Calculated properties

- La2CF (space group R-3m): GGA-PBEsol magnetic moment 0.00 μB/formula unit
- Zr2Ta2C3N (space group I4/mmm): r²SCAN magnetic moment 0.00 μB/formula unit